Simulation summary

Mg2GaPN4 [Pmn21], Zn on Ga's site
functional: DFT-HSE06
remark: further charges may be stable
ε(-1/0) − E$_v$: 0.59 eV
E$_c$ − ε(-1/0): 3.45 eV

cristobalite-type boron arsenate, As interstitial
functional: DFT-HSE06
ε(-1/0) − E$_v$: 4.61 eV
E$_c$ − ε(-1/0): 2.25 eV

Y$_2$TeSe$_2$ [Immm], Te vacancy
functional: DD-RSH-CAM
remark: further charges may be stable
ε(+1/+2) − E$_v$: 1.80 eV
E$_c$ − ε(+1/+2): 0.62 eV
ε(0/+1) − E$_v$: 2.31 eV
E$_c$ − ε(0/+1): 0.10 eV

zinc-blende ZnS [F-43m], Si on S's site
functional: DD-RSH-CAM
ε(0/+1) − E$_v$: 1.72 eV
E$_c$ − ε(0/+1): 2.36 eV
ε(-1/0) − E$_v$: 2.36 eV
E$_c$ − ε(-1/0): 1.73 eV
ε(-2/-1) − E$_v$: 3.24 eV
E$_c$ − ε(-2/-1): 0.85 eV

α-germanium, complex of C at a substitutional site and Bi at a substitutional site
functional: DFT-r2SCAN
ε(0/+1) − E$_v$: 0.21 eV
ε(-1/0) − E$_v$: 0.44 eV

LaGaOS$_2$ [Pbcm], F dopant on an O site
functional: r2SCAN with HSE06 band edges
ε(-1/+1) − E$_v$: 2.33 eV
E$_c$ − ε(-1/+1): 0.71 eV

SnTe [Pnma], interstitial H
functional: r2SCAN+rVV10 with HSE06 band edges
remark: further charges may be stable
ε(-1/+1) − E$_v$: 0.37 eV
E$_c$ − ε(-1/+1): 0.09 eV

rubidium indium sulfide RbIn$_5$S$_8$ [C2/m], F dopant on a S site, 4i site at (0.33, 0, 0.02)
functional: DFT-HSE06
remark: further charges may be stable
ε(0/+1) − E$_v$: 2.33 eV
E$_c$ − ε(0/+1): 0.00 eV

zircon-type ZrSiO$_4$, complex of an Y dopant on a Zr site and a N dopant on an O site
functional: DFT-HSE06
remark: the host may rearrange around N_O–Y_Zr(+1)
ε(0/+1) − E$_v$: 1.55 eV
E$_c$ − ε(0/+1): 4.90 eV

indium gallium nitride InGaN$_2$ [Pmc2$_1$], Mg dopant on a Ga site
functional: r2SCAN with HSE06 band edges
ε(-1/0) − E$_v$: 0.05 eV
E$_c$ − ε(-1/0): 1.54 eV

CdI2-type hafnium disulfide, Hf vacancy
functional: DFT-HSE06
ε(0/+2) − E$_v$: 0.53 eV
E$_c$ − ε(0/+2): 1.35 eV
ε(-2/0) − E$_v$: 1.05 eV
E$_c$ − ε(-2/0): 0.83 eV
ε(-4/-2) − E$_v$: 1.50 eV
E$_c$ − ε(-4/-2): 0.38 eV

monoclinic hafnium oxide [P2$_1$/c], complex of a F interstitial defect and a Nb dopant on a Hf site
functional: DFT-r2SCAN
remark: Nb_Hf–F_i can rearrange into a lower defect
ε(0/+1) − E$_v$: 0.39 eV
ε(-1/0) − E$_v$: 3.31 eV
ε(-2/-1) − E$_v$: 3.92 eV

Sr$_2$CaBN$_3$ [P4/mmm], Li dopant on a Sr site
functional: r2SCAN with HSE06 band edges
remark: further charges may be stable
ε(-1/0) − E$_v$: 0.26 eV
E$_c$ − ε(-1/0): 1.44 eV

lanthanum bismuth selenide LaBi$_3$Se$_6$ [P2$_1$/m], Se interstitial
functional: DFT-HSE06
remark: further charges may be stable
ε(-2/0) − E$_v$: 1.28 eV
E$_c$ − ε(-2/0): 0.30 eV

NaBr·2H2O [P21/c], Gd on Na's site
functional: DFT-HSE06
remark: further charges may be stable; 4f levels left out
ε(+1/+2) − E$_v$: 4.21 eV
E$_c$ − ε(+1/+2): 1.53 eV
ε(0/+1) − E$_v$: 5.42 eV
E$_c$ − ε(0/+1): 0.32 eV

magnesium mercury telluride Mg$_2$HgTe$_3$ [Cc], Li dopant on a Mg site, on the 4a site, fractional coordinates 0.0, 0.25, 0.5
functional: r2SCAN+rVV10 with HSE06 band edges
remark: further charges may be stable
ε(-1/+1) − E$_v$: 0.14 eV
E$_c$ − ε(-1/+1): 1.94 eV

BaPdTe [I41md], interstitial H
functional: r2SCAN+rVV10 with HSE06 band edges
ε(-1/0) − E$_v$: 0.02 eV
E$_c$ − ε(-1/0): 1.06 eV

HZO [Pc], complex of a W dopant on a Hf site and a Mg dopant on a Hf site, compositionally ordered alloy
functional: DFT-HSE06
remark: some electrons of Mg_Hf–W_Hf(-5) may be the host's own; Mg_Hf–W_Hf(-5) may not be converged
ε(-5/-3) − E$_v$: 5.28 eV
E$_c$ − ε(-5/-3): 0.30 eV

Zn5TeSe4 [I-4m2], Li on Zn's site, site 4e at 0 0 0.4
functional: DFT-HSE06
ε(-1/0) − E$_v$: 0.09 eV
E$_c$ − ε(-1/0): 1.98 eV

alpha-quartz germanium dioxide, complex of a Ge vacancy and a Hf dopant on a Ge site
functional: PBE0
ε(-1/0) − E$_v$: 3.39 eV

Li3AlN2 [Ia-3], O on N's site, site 8a at 0 0 0
functional: r2SCAN with HSE06 band edges
remark: further charges may be stable
ε(0/+1) − E$_v$: 4.08 eV
E$_c$ − ε(0/+1): 0.07 eV

SrZr$_6$O$_2$F$_{22}$ [P6$_3$mc], O vacancy, 2b site (1/3, 2/3, 0.35)
functional: DFT-HSE06
remark: further charges may be stable; The perfect crystal gains by a distortion that a defect or a carrier set off in another calculation, so it is probably unstable at 0 K, and these numbers are for the undistorted form
ε(0/+2) − E$_v$: 5.83 eV
E$_c$ − ε(0/+2): 0.95 eV

4H-silicon carbide, complex of an O interstitial defect and a Ga dopant on a Si site
functional: DFT-HSE06
ε(0/+1) − E$_v$: 0.57 eV
E$_c$ − ε(0/+1): 2.57 eV
ε(-1/0) − E$_v$: 1.57 eV
E$_c$ − ε(-1/0): 1.57 eV
ε(-3/-1) − E$_v$: 2.82 eV
E$_c$ − ε(-3/-1): 0.32 eV

sulvanite-type copper tantalum sulfide, antisite Ta on the Cu sublattice
functional: DFT-HSE06
ε(+1/+2) − E$_v$: 0.08 eV
E$_c$ − ε(+1/+2): 2.84 eV
ε(0/+1) − E$_v$: 1.21 eV
E$_c$ − ε(0/+1): 1.71 eV
ε(-1/0) − E$_v$: 2.55 eV
E$_c$ − ε(-1/0): 0.37 eV

Mg$_2$Si$_2$As$_3$P [C2], As vacancy, on the 2a site, fractional coordinates 0, 0.7, 0
functional: r2SCAN with HSE06 band edges
ε(-1/0) − E$_v$: 0.99 eV
E$_c$ − ε(-1/0): 0.85 eV

AgCu$_2$PS$_4$ [I$\bar{4}$2m], Cl dopant on a S site
functional: DD-RSH-CAM
remark: further charges may be stable
ε(-1/+1) − E$_v$: 1.41 eV
E$_c$ − ε(-1/+1): 1.53 eV

cesium tetrafluoroantimonate(III) [Pbam], Sr dopant on a Cs site, 4h position, fractional coordinates 0.14, 0.76, 0.5
functional: DFT-HSE06
ε(-1/+1) − E$_v$: 4.27 eV
E$_c$ − ε(-1/+1): 1.57 eV

clinoenstatite-type magnesium metagermanate, H interstitial defect
functional: DD-RSH-CAM
ε(-1/+1) − E$_v$: 5.56 eV
E$_c$ − ε(-1/+1): 1.07 eV

PbZrO3 [Pbam], Tl on Pb's site, site 4h at 0.19 0.12 0.5
functional: r2SCAN with HSE06 band edges
ε(-1/+1) − E$_v$: 0.99 eV
E$_c$ − ε(-1/+1): 2.86 eV

alpha-alumina, complex of a Zn dopant on an Al site and a Si dopant on an Al site
functional: DFT-HSE06
ε(+1/+2) − E$_v$: 0.24 eV
E$_c$ − ε(+1/+2): 7.87 eV
ε(0/+1) − E$_v$: 0.55 eV
E$_c$ − ε(0/+1): 7.55 eV
ε(-2/0) − E$_v$: 7.38 eV
E$_c$ − ε(-2/0): 0.73 eV

Zn$_2$Sn$_2$AsP$_3$ [C2], Sn vacancy
functional: r2SCAN with HSE06 band edges
remark: further charges may be stable
ε(0/+2) − E$_v$: 0.10 eV
E$_c$ − ε(0/+2): 1.29 eV

monoclinic arsenic triselenide [P2$_1$/c], Sn dopant on an As site, 4e site (0.37, 0.2, 0.76)
functional: r2SCAN+rVV10 with HSE06 band edges
ε(0/+1) − E$_v$: 0.60 eV
E$_c$ − ε(0/+1): 1.40 eV
ε(-1/0) − E$_v$: 0.78 eV
E$_c$ − ε(-1/0): 1.22 eV